We ran DFT-r2SCAN on LuAl3C3 (P63/mmc) and found that its volume is 12.1 Å³ per atom.
When orthorhombic Sr2Ge (Pnma) is calculated with DFT-HSE06, the magnetic moment is 0.00 μB per atom.
We ran DFT-r2SCAN on Ga2GeO4 (Ama2) and found that its largest shear thickness coupling k2 is 26.1 %, its largest clamped film e31f is 0.85 C/m² and its largest harvesting figure is 10.6 GPa.
When CuIrS2 (P2/m) is calculated with DFT-r2SCAN, the electron density of states mass is 0.65 m_e, the effective density of conduction states at 300 K is 1.3e+19 per cm³, the distance to the next conduction band is 0.55 eV, the hole mass is 1.4 m_e, the hole density of states mass is 3.8 m_e and the effective density of valence states at 300 K is 1.9e+20 per cm³.